{"compound": "CoPt", "system": "(001) film, about 7 Å thick, with Pd for the outermost Pt", "method": "PBEsol+DMFT", "electronic heat capacity coefficient γ [mJ/(mol K²)]": 64.48}
{"compound": "RuCu4Ni4", "space_group": "I4/mmm, tetragonal", "method": "PBEsol+DMFT", "electronic heat capacity coefficient γ [mJ/(mol K²)]": 80.469}